First-principles data

Crystal & Space group & Method & m*_DOS (electrons) [mₑ] & Conduction-band effective DOS at 300 K [per cm³] & Spacing of the two lowest CBs [eV] & Hole effective mass m_h* [mₑ] & DOS effective mass m*_DOS (holes) [mₑ] & N_v at 300 K [per cm³] \\
\hline
Cd3Rb2O4 & C2/c, no. 15 & DFT (r2SCAN) & 0.29 & 3.9e+18 & 2.58 & 2.9 & 3.6 & 1.7e+20 \\
WCaRa2O6 & Fm-3m, no. 225 & DFT (r2SCAN) & 2.0 & 7.1e+19 & 0.96 & 2.8 & 11 & 9.8e+20 \\